LDA run on C6Al2Cl10N2S4 in P-1, +2% uniaxial strain along [001], other dimensions held (remark: doubtful) finished: electron effective mass m* = 2.37 m_0
r2SCAN+U run on Na2CaPuBr8 in P2/m finished: EFG Vzz (Na) = 0.74 ×10²¹ V/m², asymmetry parameter of the electric field gradient at Na = 0.10, magnitude of CQ(Na) = 1.85 MHz, highest-frequency Na NQR line = 0.928 MHz, EFG Vzz (Ca) = -3.68 ×10²¹ V/m², asymmetry parameter of the electric field gradient at Ca = 0.39
r2SCAN+rVV10 run on C8H16CuN8Pt in P-1 finished: EFG Vzz (Cu) = -8.28 ×10²¹ V/m², asymmetry parameter of the electric field gradient at Cu = 0.15, magnitude of CQ(Cu) = 44.1 MHz, highest-frequency Cu NQR line = 22.1 MHz
r2SCAN+rVV10 run on Hg2NiTeO6 in R-3, neutral tellurium on the mercury site, 40-atom cell, from the pure elements (remark: not the ground state; doubtful: it includes the strain energy of another functional's geometry) finished: E_form = 0.5 eV